First-principles data

crystal & symmetry & case & theory & refractive index at 248 nm on HSE06's bands & birefringence at 248 nm on HSE06's bands \\
\hline
AgBiS2 & P3121 & wavelength: 248 & HSE06 & 2.10 & 0.430 \\